Simulation summary

CoV3O8 (P1)
functional: r2SCAN+U
distance to the next valence band of its spin: 1.06 eV

Ba2FFeO3 (P4/nmm)
functional: r2SCAN+U
distance to the next valence band of its spin: 0.00 eV

strontium nickel nitride Sr8Ni3N8 (C2/m)
functional: r²SCAN
distance to the next valence band of its spin: 0.00 eV

I2NpO8 (P21/c)
functional: r2SCAN+rVV10
distance to the next valence band of its spin: 0.00 eV
distance to the valence top of the other spin: 0.87 eV

potassium indium plutonium chloride KInPuCl5 (P-1)
functional: r2SCAN+rVV10
distance to the next valence band of its spin: 0.03 eV
distance to the valence top of the other spin: 1.20 eV

Cl2Cs2I4Nb (I4/mmm)
functional: r2SCAN+rVV10
distance to the next valence band of its spin: 0.67 eV

rubidium gallium chromium fluoride Rb2GaCrF6 (Fm-3m)
functional: r2SCAN+U
distance to the next valence band of its spin: 0.40 eV

lanthanum molybdenum oxide LaMoO4 (P4/nbm)
functional: r2SCAN+U
distance to the next valence band of its spin: 2.31 eV

spinel Co3O4
functional: r2SCAN+U
distance to the next valence band of its spin: 0.00 eV

calcium iron fluoride CaFeF6 (P-1)
functional: r2SCAN+U
distance to the next valence band of its spin: 1.01 eV
distance to the valence top of the other spin: 0.95 eV

Br4F2NpRb2 (C2/m)
functional: r2SCAN+rVV10
distance to the next valence band of its spin: 0.00 eV

beryllium cobalt iodide BeCoI4 (I-4)
functional: r2SCAN+U+rVV10
distance to the next valence band of its spin: 0.04 eV